WPo₃O₉ (space group P6₃, #173) | an optimally tuned hybrid (PBE-based, with a spin-orbit correction) | theoretical lowest direct band gap minus fundamental band gap from the optimally tuned hybrid 0.23 eV
NaGe₂H₂(OH) (space group P3̄m1, #164) | an optimally tuned hybrid (PBE-based, with a spin-orbit correction) | theoretical lowest direct band gap minus fundamental band gap from the optimally tuned hybrid 0.00 eV
GaB₂F₇ (space group P1, #1) | an optimally tuned hybrid (PBE-based, with a spin-orbit correction) | theoretical lowest direct band gap minus fundamental band gap from the optimally tuned hybrid 0.12 eV
BiB3O6 (space group C2) | an optimally tuned hybrid (PBE-based, with a spin-orbit correction) | theoretical lowest direct band gap minus fundamental band gap from the optimally tuned hybrid 0.40 eV
NaSiBO₄ (space group I4̄, #82) | an optimally tuned hybrid (PBE-based) | theoretical lowest direct band gap minus fundamental band gap from the optimally tuned hybrid 0.05 eV | tuned short-range exact-exchange mixing parameter 37.3 % | quadratic spread of the Wannier function used to tune the functional 1.44 Å²
HBTeO₄ (space group P1, #1) | an optimally tuned hybrid (PBE-based, with a spin-orbit correction) | theoretical lowest direct band gap minus fundamental band gap from the optimally tuned hybrid 0.24 eV
Nb2Br7F3 (space group C2) | an optimally tuned hybrid (PBE-based, with a spin-orbit correction) | theoretical lowest direct band gap minus fundamental band gap from the optimally tuned hybrid 0.01 eV
PbBrF (space group P4/nmm) | an optimally tuned hybrid (PBE-based, with a spin-orbit correction) | theoretical lowest direct band gap minus fundamental band gap from the optimally tuned hybrid 0.00 eV
Hg₂WO₄ (space group C2/c, #15) | an optimally tuned hybrid (PBE-based, with a spin-orbit correction) | theoretical lowest direct band gap minus fundamental band gap from the optimally tuned hybrid 0.14 eV
LiSrAlF6 (space group F-43m) | an optimally tuned hybrid (PBE-based, with a spin-orbit correction) | theoretical lowest direct band gap minus fundamental band gap from the optimally tuned hybrid 0.00 eV
BOF (space group Pca2₁, #29) | an optimally tuned hybrid (PBE-based) | theoretical lowest direct band gap minus fundamental band gap from the optimally tuned hybrid 0.00 eV | tuned short-range exact-exchange mixing parameter 36.8 % | quadratic spread of the Wannier function used to tune the functional 2.14 Å²
LiRaF₃ (space group Pm3̄m, #221) | an optimally tuned hybrid (PBE-based, with a spin-orbit correction) | theoretical lowest direct band gap minus fundamental band gap from the optimally tuned hybrid 0.00 eV